DFT results

We ran LC-ωPBE on I1 In1 (Cmcm, orthorhombic) (at the r2SCAN+rVV10 geometry) and found that its calculated band-gap energy is 5.17 eV. We ran PBEsol on MgCoGe (P4/nmm) and found that its calculated band-gap energy is 0.00 eV. We ran HSE06 on Al3 Fe1 Mn1 Zn1 (I4/mmm, tetragonal) (remark: doubtful: it relaxed to a cell whose proportions differ from the given one's by over 8%) and found that its calculated band-gap energy is 0.00 eV. When Al8 Cr4 Ho1 (I4/mmm, tetragonal) is calculated with r2SCAN (remark: 4f levels left out), the calculated band-gap energy is 0.00 eV.